DFT results

crystal & space group & theory & unit cell volume [Å³] & number of atoms in the cell & volume per atom [Å³] \\
\hline
rubidium silver hafnium telluride (RbAgHfTe₃) & P2₁/m & r2SCAN+rVV10 & 381.2 & 12 & 31.77 \\